V6AlSn [Pm-3]; r2SCAN; net moment 0.00 μB per formula unit
L21 Fe2HfSi; r2SCAN; net moment 0.00 μB per formula unit
IrCo [I41/amd]; HISS; net moment 2.06 μB per formula unit
Co2PtNi6 [C2/m]; r2SCAN; net moment 8.62 μB per formula unit
Rb2HgPaCl6 [R3]; r²SCAN+rVV10; net moment 1.0 μB per formula unit
BaSrMnZn2As2O2 [I4mm]; r2SCAN (remark: other calculations of this phase find no net moment); net moment 4.86 μB per formula unit
CoMn2O5 [P-1]; r²SCAN+U; net moment 3.00 μB per formula unit
Hf4ZrC4 [I4/m]; r2SCAN; net moment 0.00 μB per formula unit
K2PbUO6 [Fm-3m]; HSE06; net moment 0.00 μB per formula unit
HfTa2N2 [P63/mmc]; r2SCAN; net moment 0.00 μB per formula unit
InTi8Nb8Sb7O48 [P1]; r²SCANh; net moment 0.00 μB per formula unit
K7SrAl8O15N [P-1]; r2SCAN; net moment 0.00 μB per formula unit
Fe7Al8 [P4/mmm]; r2SCAN; net moment 1.58 μB per formula unit
AlCl3F6 [R-3]; vdW-DF3-opt2; net moment 0.00 μB per formula unit
FeC2N2SeS [Cm]; optB86b-vdW (remark: not the ground state); net moment 4.01 μB per formula unit
BiMn2CoO6 [Cmc21]; PBE+U (remark: another spin order may be lower); net moment 4.0 μB per formula unit
NiAs2S4 [C2/m]; r²SCAN+rVV10 (remark: the magnetic order is undecided); net moment 0.67 μB per formula unit
Sn3MoTe3O2F16 [C2]; r²SCAN+rVV10; net moment 0.00 μB per formula unit
Ca2LaRu2O7 [Cmc21]; r²SCAN+rVV10 (remark: the magnetic order is undecided); net moment 0.00 μB per formula unit
CoP [P63/mmc]; r²SCAN+rVV10; net moment 0.00 μB per formula unit
Y16Al15MoO48 [P-1]; r²SCAN0 (remark: the magnetic order is undecided); net moment 3.00 μB per formula unit
Ba10Au5Al [Fmm2]; r2SCAN; net moment 0.00 μB per formula unit
Cs3KRe2N6 [Cmc21]; r2SCAN; net moment 0.00 μB per formula unit
FeRuP2 [Pmc21]; r2SCAN; net moment 0.00 μB per formula unit